Q: What does DFT-PBEsol give for LiTaIrAl (space group F-43m, cubic) (+3% isotropic strain within the (001) plane)?
A: The lowest zone-center optical phonon frequency (negative if imaginary) is 155.7 cm^-1.

Task: estimate the hybrid DFT (HSE06) result for LiCu2AsS4 (space group I-42m, tetragonal).
Answer: lowest zone-center optical phonon frequency (negative if imaginary) 79.86 cm^-1

Q: What does PBEsol+D3(BJ) give for AgBGe4N4 (space group P-43m)?
A: The lowest zone-center optical phonon frequency (negative if imaginary) is -74.44 cm^-1.

Task: estimate the PET-OMAD-S+D3(BJ) (machine-learned potential) result for K4HCl2Br (space group P2/m, monoclinic).
Answer: lowest zone-center optical phonon frequency (negative if imaginary) 47.13 cm^-1

Task: estimate the DFT-PBEsol result for Cd2AlPN4 (space group Pmn21, orthorhombic).
Answer: lowest zone-center optical phonon frequency (negative if imaginary) 78.41 cm^-1

Task: estimate the MACE-MPA-0 (machine-learned potential) result for Rh3PtAl4 (space group P4/mmm, tetragonal).
Answer: lowest zone-center optical phonon frequency (negative if imaginary) 63.83 cm^-1

Task: estimate the PET-MAD-S 1.6 (machine-learned potential) result for RbNaAg2Se2 (space group P-3m1).
Answer: lowest zone-center optical phonon frequency (negative if imaginary) 29.44 cm^-1

Q: What does PET-OMat-S (machine-learned potential) give for ScCu4In (space group F-43m, cubic) (+2.4% uniaxial strain parallel to [001])?
A: The lowest zone-center optical phonon frequency (negative if imaginary) is 95.11 cm^-1.